Calculated properties

Crystal	Space group	Theory	Result
TiZrHf$_{2}$Ge$_{4}$O$_{16}$	#25	GGA-PBEsol	cell volume V 258.5 Å³; number of formula units Z 1
NbHfSr$_{2}$O$_{6}$	#14	GGA-PBEsol	unit cell volume 263.2 Å³; number of atoms in the cell 20; volume per atom 13.16 Å³
AlAuPCl	#160	vdW-DF-cx	unit cell volume (hexagonal axes) 233.2 Å³; number of formula units Z 3
NbLaMg$_{2}$O$_{6}$	#146	r²SCAN	conventional cell volume (hexagonal axes, 30 atoms) 359.5 Å³; volume per atom 11.98 Å³
As$_{2}$Se$_{3}$	#12	rVV10	unit-cell volume (Z = 4) 501.3 Å³
LuIn6P7S28	I-4	r2SCAN+rVV10	unit-cell volume 2034 Å³; number of formula units Z 2
Pd4InSn2Sb	I4/mmm	r²SCAN	unit-cell volume 330.5 Å³; number of formula units Z 2
Mo$_{2}$MnLiO$_{8}$	#1	r2SCAN+U	unit cell volume 132.2 Å³; number of atoms in the cell 12
PtNb	#51	GGA-PBEsol	volume of the unit cell (Z = 2) 63.48 Å³; volume per atom 15.87 Å³
Ga$_{3}$AlIn$_{2}$As$_{4}$P$_{2}$	#8	r²SCAN	conventional cell volume 570.5 Å³; number of atoms in the cell 24
TaTiSi$_{4}$	#22	GGA-PBE	volume of the conventional unit cell (Z = 4) 347.2 Å³; volume per atom 14.47 Å³
Ta$_{2}$FeCdO$_{7}$	#46	PBE+U	cell volume V (44 atoms) 572.4 Å³